stibnite (Sb2S3) was studied in r²SCAN with spin–orbit coupling, where its undoped Seebeck coefficient with scattering by density of states (900 K) equals -623 μV/K.
InSiTe (R-3m, rhombohedral) was studied in r²SCAN with spin–orbit coupling (remark: The undoped crystal's own electrons and holes change the coefficient by 10 μV/K or more up to 10¹⁸ per cm³ at 600 K and up to 10¹⁹ at 900 K, and the second set's often at heavier doping and lower temperature too. Those values, of which some even have their sign reversed, hang on the gap, and on giving electrons and holes the same relaxation time. r2SCAN usually makes a gap too narrow. HSE06 gives these bands a gap of 0.78 eV), where its undoped Seebeck coefficient with scattering by density of states (300 K) equals -302 μV/K, its undoped Seebeck coefficient with scattering by density of states (600 K) equals -99 μV/K and its undoped Seebeck coefficient with scattering by density of states (900 K) equals -4 μV/K.
YAl3C3 (P6_3/mmc, hexagonal) was studied in HSE06 with spin–orbit coupling, where its undoped Seebeck coefficient with scattering by density of states (300 K) equals 322 μV/K, its undoped Seebeck coefficient with scattering by density of states (600 K) equals 124 μV/K and its undoped Seebeck coefficient with scattering by density of states (900 K) equals 44 μV/K.
Ag3TaTe4 (P-43m) was studied in r²SCAN with spin–orbit coupling, where its undoped Seebeck coefficient with scattering by density of states (900 K) equals 662 μV/K.
TlBSe3 (Cc) was studied in HSE06 with spin–orbit coupling, where its undoped Seebeck coefficient with scattering by density of states (900 K) equals -712 μV/K.
SiTe (Cmc2_1, orthorhombic) was studied in HSE06 with spin–orbit coupling, where its undoped Seebeck coefficient with scattering by density of states (600 K) equals -728 μV/K and its undoped Seebeck coefficient with scattering by density of states (900 K) equals -508 μV/K.
γ-PdCl2 (P21/c) was studied in r²SCAN with spin–orbit coupling (remark: The undoped crystal's own electrons and holes change the coefficient by 10 μV/K or more up to 10¹⁸ per cm³ at 600 K and up to 10¹⁹ at 900 K, and the second set's often at heavier doping and lower temperature too. Those values, of which some even have their sign reversed, hang on the gap, and on giving electrons and holes the same relaxation time. r2SCAN usually makes a gap too narrow. HSE06 gives these bands a gap of 2.08 eV), where its undoped Seebeck coefficient with scattering by density of states (600 K) equals -485 μV/K and its undoped Seebeck coefficient with scattering by density of states (900 K) equals -383 μV/K.
Within HSE06 with spin–orbit coupling, Ir6Sn5B2 (P-62m) is found to have a undoped Seebeck coefficient with scattering by density of states (300 K) of 3 μV/K, a undoped Seebeck coefficient with scattering by density of states (600 K) of 0 μV/K and a undoped Seebeck coefficient with scattering by density of states (900 K) of 1 μV/K.